Calculated properties

At the r2SCAN+rVV10 level, UHSI (R3m, no. 160) shows an effective density of valence states at 300 K of 5.6e+20 per cm³, a distance to the next valence band of its spin of 0.02 eV and a distance to the valence top of the other spin of 1.29 eV.
According to r2SCAN+SOC, the point defect Ga<sub>Zn</sub> in Zn-In-Sn compound ZnInSn (F-43m, no. 216) (1 in 8) (remark: doubtful: it includes the strain energy of another functional's geometry) has a substitution energy of 0.15 eV.
At the r2SCAN+rVV10 level, GeSiF<sub>6</sub> (Fmmm, no. 69) (remark: elastically unstable) shows an elastic constant (C11) of 147 GPa, an elastic constant (C12) of 39.4 GPa, an elastic constant (C13) of 8.9 GPa, an elastic constant (C22) of 173 GPa, an elastic constant (C23) of -0.3 GPa and an elastic constant (C33) of 20.9 GPa.
At the r2SCAN+rVV10 level, the cesium silver sulfide Cs<sub>4</sub>Ag<sub>6</sub>S<sub>5</sub> (P31m, no. 157) shows a mean Bader basin volume (Cs) of 39.2 Å³, a mean Bader basin volume (Ag) of 28.0 Å³ and a mean Bader basin volume (S) of 32.3 Å³.
According to DFT (r2SCAN), cubic Sc<sub>2</sub>O<sub>3</sub> (Ia-3, no. 206) (at 300 K) has a median free path (heat carriers) of 75 nm, a median speed (heat carriers) of 4.4 km/s and a median lifetime (heat carriers) of 14 ps.
At the r2SCAN with HSE06's shift level, amorphous Zr51Si49 oxynitride with 33% N (remark: a learned potential made the glass) shows a computed Tauc gap of 3.78 eV and a refractive index at 633 nm of 2.106.
At the r2SCAN+rVV10 level, the rubidium strontium protactinium sulfide Rb<sub>3</sub>Sr<sub>2</sub>PaS<sub>6</sub> (C2/m, no. 12) shows an energy above hull of 0.0 meV/atom, a cohesive energy of 4.65 eV/atom, a density of 4.00 g/cm³ and a formation energy with spin-orbit coupling of -2.014 eV/atom.
At the DFT (r2SCAN) level, the barium strontium osmium oxide Ba<sub>2</sub>SrOsO<sub>6</sub> (I4/m, no. 87) shows a Neel temperature of 61 K, a mean field temperature of 79 K and a magnon bandwidth of 31 meV.